Calculated properties

## AlCl3 (space group R-3), at a pressure of 4.5 GPa
rVV10 results
lowest ω_opt(Γ) (< 0 if imaginary): 132.0 cm⁻¹